Simulation summary

crystal; space group; case; functional; remark; result
C4H4As8; P2_1/c, monoclinic; pressure: 12 GPa; r2SCAN; -; "longest center-to-vertex distance in the H coordination polyhedron 1.083 Å; relative volume change -29.88 %"
Ti2AgIn3; P4/mmm, tetragonal; -; r2SCAN; -; "stiffness coefficient c11 169 GPa; stiffness coefficient c12 45.3 GPa; stiffness coefficient c13 66.6 GPa; stiffness coefficient c33 112 GPa; stiffness coefficient c44 54.9 GPa; stiffness coefficient c66 37.0 GPa"
BaSbO2Cl; Cmcm; K on Ba's site, in the growth that favours it most; r²SCAN with HSE06 band edges; further charges may be stable; "formation energy (charge 0, Fermi level at VBM) 1.06 eV; formation energy (charge -1, Fermi level at VBM) 1.92 eV"
Mg3AgSn2; P4/mmm, tetragonal; -; r2SCAN; -; heat of formation -0.10 eV atom⁻¹
CaLaPdZn; Amm2, orthorhombic; (011)-oriented surface, a half layer of Ca termination above La; r2SCAN; -; work function Φ 2.75 eV
KLi4NbO5; P-1, triclinic; -; r2SCAN; -; "stiffness coefficient c45 -1.9 GPa; stiffness coefficient c46 0.8 GPa; stiffness coefficient c56 -0.6 GPa"
ScGa4; Imma, orthorhombic; -; r2SCAN; -; "width of the energy range where the principal components of Re ε differ in sign 0.00 eV; absorptive part ε2 of the interband dielectric function averaged from 800 to 2500 nm 75"
Mg3ZnO4; P-43m, cubic; substitutional lithium on the zinc site; r²SCAN with HSE06 band edges; further charges may be stable; emission FWHM at 300 K for electron capture in charge state 0 0.66 eV
SrZrPd2Sb2; P-3m1; -; r2SCAN; -; "optical absorption per unit volume of a small spherical particle in water between 400 and 700 nm 11 μm²/μm³; optical absorption per unit volume of a small spherical particle in water between 700 and 1350 nm 4.2 μm²/μm³"
TlAgSe; Pnma, orthorhombic; -; HSE06; -; "calculated minimum direct energy gap 1.23 eV; calculated SOC-corrected band gap 1.00 eV; calculated minimum vertical band gap in the presence of SOC 1.09 eV"
ZrVMo; Imma, orthorhombic; -; LDA; doubtful: it includes the strain energy of another functional's geometry; heat of formation -0.09 eV atom⁻¹
LaGaSb2; P6/mmm, hexagonal; -; r²SCAN+rVV10; -; "abs(CQ) for Ga 44.5 MHz; Ga NQR frequency ν_NQR (highest line) 23.6 MHz"
T′-lanthanum cuprate; I4/mmm, tetragonal; (103)-oriented surface, a half layer of O termination above O and La; r2SCAN; -; "energy of filled surface states above the top of the valence band 0.12 eV; scalar surface stress ½ Tr f (positive if tensile) 0.9 N/m"
YZrRu2; Fm-3m; -; r2SCAN; -; "mean net atomic charge of Y from Bader analysis 1.52 e; mean net atomic charge of Zr from Bader analysis 1.50 e; mean net atomic charge of Ru from Bader analysis -1.51 e"
Li5AmO5; C2/m, monoclinic; -; r2SCAN; -; "number of electrons in occupied 6d states per Am atom 1.7; band center ε_6d − E_VBM of occupied Am states -3.83 eV; number of electrons in occupied 5f states per Am atom 5.9; band center ε_5f − E_VBM of occupied Am states -1.33 eV; number of electrons in occupied 2p states per O atom 5.0; band center ε_2p − E_VBM of occupied O states -2.65 eV"
La2Mg4PtAg; Amm2; -; r2SCAN; metallic, and in good metals electrons carry most of the heat; "B/G 2.10; P-wave velocity VP 3.95 km s⁻¹; transverse sound velocity 2.13 km s⁻¹; average speed of sound 2.38 km s⁻¹; ΘD 244 K; minimum lattice thermal conductivity κ_min 0.54 W/(m K)"
rutile-structured ZnF2 (100)–In (101) interface; -; -; r²SCAN+rVV10; this method failed a lab check: a work of adhesion's change between two substrates; "work of separation 0.36 J m⁻²; work of adhesion (lesser of the work of separation and twice the metal surface energy) 0.36 J m⁻²; angle of contact 108 deg"
Sc2CuAl; Fm-3m, cubic; -; r2SCAN; -; "plasma frequency 3.71 eV; √⟨v_F²⟩ 4.01 ×10⁵ m/s; λ × ρ0 14.9 ×10⁻¹⁶ Ω m²"
Yb3Si5; P-62m, hexagonal; -; r2SCAN; metallic, and in good metals electrons carry most of the heat; "B/G 0.93; P-wave velocity VP 4.10 km s⁻¹; transverse sound velocity 2.72 km s⁻¹; average speed of sound 2.98 km s⁻¹; ΘD 328 K; minimum lattice thermal conductivity κ_min 0.73 W/(m K)"
rhombohedral BiAlO3; -; -; r2SCAN; -; "hole polaron coupling constant α 3.7; Frohlich parameter (electron) 1.6"
Ca2In on 4H-SiC(0001); -; -; r2SCAN; -; interfacial energy 1.35 J m⁻²
BaCa5O6; C2/m, monoclinic; (001) biaxial strain, ε∥ = +3%, ε⊥ = 0; HSE06; doubtful: two programs disagree under PBEsol; E_strained − E_unstrained 18.86 meV atom⁻¹
monoclinic hafnium molybdate; C2/c, monoclinic; (001) biaxial strain, ε∥ = +2%, ε⊥ = 0; B3PW91; -; calculated electronic band gap 4.56 eV
RhPdBeAl5; P-6m2, hexagonal; spin-orbit: if heavy; r2SCAN; -; "ρph(300 K) along the best-conducting direction (r2SCAN, SOC-corrected where applicable) 11.05 μΩ cm; maximum-to-minimum directional resistivity ratio from r2SCAN with any spin-orbit coupling correction 1.53; phonon contribution to the resistivity at 77 K from Ziman's formula with the r2SCAN functional and any spin-orbit coupling (SOC) correction 1.71 μΩ cm; temperature coefficient of the phonon-limited resistivity at 300 K (r2SCAN, with any spin-orbit correction) 0.384 % per K; Drude momentum relaxation time of electrons at 300 K in r2SCAN, with any spin-orbit coupling correction included 19.2 fs; r2SCAN plasma frequency 4.51 eV"